First-principles data

Task: estimate the DFT (r2SCAN) result for Y2MgGeO6 in R-3.
Answer: hole mass (in the ab plane) 3.5 m_e and hole mass (along c) 1.2 m_e

Q: What does r2SCAN+U give for FeAl2TeO8 in Cmmm?
A: The hole mass (along a) is 1.3 m_e, the hole mass (along b) is 1.6 m_e and the hole mass (along c) is 1.9 m_e.

Q: What does DFT (r2SCAN) give for YZnAsS in R-3m?
A: The hole mass (in the ab plane) is 0.57 m_e and the hole mass (along c) is 0.37 m_e.

Q: What does DFT (r2SCAN) give for BaY2PtO5 in P4/mbm?
A: The hole mass (in the ab plane) is 3.6 m_e and the hole mass (along c) is 1.8 m_e.

Task: estimate the DFT (r2SCAN) result for Na5Li3Ti5O14 in P1.
Answer: hole mass (at 12° from [011]) 2.0 m_e, hole mass (at 2° from a) 4.5 m_e and hole mass (at 9° from [01−1]) 26 m_e

Q: What does r2SCAN+U give for RbK2MoO4 in Fmm2?
A: The hole mass (along a) is 9.1 m_e, the hole mass (along c) is 10 m_e and the hole mass (along b) is 42 m_e.

Q: What does DFT (r2SCAN) give for Mg3Se2S in Immm?
A: The hole mass (along a) is 0.30 m_e, the hole mass (along b) is 1.3 m_e and the hole mass (along c) is 31 m_e.

Task: estimate the r2SCAN+rVV10 result for NaPuTeSe in R3m.
Answer: hole mass (in the ab plane) 0.48 m_e and hole mass (along c) 33 m_e

Q: What does r2SCAN+rVV10 give for C24H30B2N2O2 in P-1?
A: The hole mass (at 5° from c) is 9.8 m_e and the hole mass (at 13° from a) is 48 m_e.

Task: estimate the DFT (r2SCAN) result for La2YCuS5 in Pnma.
Answer: hole mass (along a) 1.8 m_e, hole mass (along b) 2.2 m_e and hole mass (along c) 3.8 m_e

Q: What does r2SCAN+rVV10 give for Cs2PoI4 in I4/mmm?
A: The hole mass (in the ab plane) is 4.4 m_e and the hole mass (along c) is 30 m_e.

Q: What does r2SCAN+rVV10 give for 2H-LaBr2 in P63/mmc?
A: The hole mass (in the ab plane) is 0.84 m_e.

Q: What does DFT (r2SCAN) give for K5In3F14 in P4/mnc?
A: The hole mass (along c) is 4.6 m_e.

Q: What does r2SCAN+rVV10 give for Rb4Hf3S14 in C2/c?
A: The hole mass (at 18° from the normal to the bc plane) is 0.50 m_e, the hole mass (at 18° from c) is 4.2 m_e and the hole mass (along b) is 12 m_e.

Task: estimate the DFT (r2SCAN) result for La6CmO12 in R-3.
Answer: hole mass (in the ab plane) 5.7 m_e and hole mass (along c) 18 m_e

Q: What does r2SCAN+U give for Mn3NbO8 in Cc?
A: The hole mass (along b) is 4.8 m_e, the hole mass (at 6° from a) is 8.2 m_e and the hole mass (at 6° from the normal to the ab plane) is 31 m_e.

Task: estimate the r2SCAN+rVV10 result for LiTlZrCl6 in P-31c.
Answer: hole mass (in the ab plane) 0.98 m_e and hole mass (along c) 0.66 m_e

Task: estimate the r2SCAN+rVV10 result for KSiSe3 in P-1.
Answer: hole mass (at 23° from the normal to the bc plane) 0.58 m_e, hole mass (at 20° from [10−1]) 2.1 m_e and hole mass (at 7° from [1−11]) 4.7 m_e

Task: estimate the r2SCAN+U result for Na2BaMn(PO4)2 in P-3m1.
Answer: hole mass (in the ab plane) 4.0 m_e

Task: estimate the DFT (r2SCAN) result for Rb4GeO4 in P21/c.
Answer: hole mass (along b) 5.3 m_e and hole mass (at 11° from the normal to the bc plane) 45 m_e

Q: What does DFT (r2SCAN) give for Rb3La3NpO8 in R-3m?
A: The hole mass (in the ab plane) is 22 m_e and the hole mass (along c) is 22 m_e.

Q: What does r2SCAN+rVV10 give for K6NbTlAs4 in Pnma?
A: The hole mass (along c) is 2.0 m_e, the hole mass (along a) is 8.4 m_e and the hole mass (along b) is 17 m_e.

Q: What does r2SCAN+rVV10 give for Mg2Ga2S5 in P-3m1?
A: The hole mass (in the ab plane) is 1.4 m_e.

Q: What does DFT (r2SCAN) give for Hf2ZrAu4Sn4 in I-42m?
A: The hole mass (in the ab plane) is 0.30 m_e.